Simulation summary

| compound | symmetry | method | result |
|---|---|---|---|
| Y2Co3Ge | R-3m | r2SCAN + spin-orbit coupling | orbital moments (spins along c, Y) -0.003 μB; orbital moments (spins along c, Co) 0.074 μB; orbital moments (spins along a, Co) 0.076 μB |
| orthorhombic VWP2 | Pmc21 | PET-MAD-S 1.6 (machine-learned potential) | lowest optical phonon at the zone centre (negative if imaginary) 132.3 cm⁻¹ |